DFT results

tetragonal Sc2Ti2BiSb [I4mm] | r2SCAN with spin–orbit coupling | orbital moment μL of Ti with magnetisation parallel to [1 −1 0] -0.007 μ_B
cubic Ru2CrSb [Fm-3m] | r2SCAN with spin–orbit coupling | orbital moment μL of Ru with magnetisation parallel to [1 1 −1] -0.011 μ_B
O3-LiTiS2 | r2SCAN with spin–orbit coupling | Ti orbital moment for magnetization along the c axis -0.013 μ_B | local orbital moment on Ti for spin quantisation along the a axis -0.016 μ_B
orthorhombic Hf2Fe2Al [Cmmm] | r2SCAN with spin–orbit coupling | Fe orbital moment for magnetization along the c axis 0.048 μ_B | local orbital moment on Fe for spin quantisation along the a axis 0.048 μ_B